DFT results

[r2SCAN] In5Ga4Sn2 [C2/m]: N(EF) including spin-orbit coupling = 0.40 per eV per atom
[r²SCAN+rVV10] monoclinic KSr₂LaTe₄ [P2/m, #10]: average QTAIM charge of K = 0.77 e, average QTAIM charge of Sr = 1.48 e, average QTAIM charge of La = 1.78 e, average QTAIM charge of Te = -1.38 e